{"formula": "a-SiN1.333", "case": "substitutional Zr on the Si site (Zr_{Si})", "xc": "DFT-HSE06", "remark": "this method missed its lab check in oxides; a learned potential made the glass", "1σ site-to-site variation in the vertical trap level above EV, charge state change -1 to 0 [eV]": 0.22}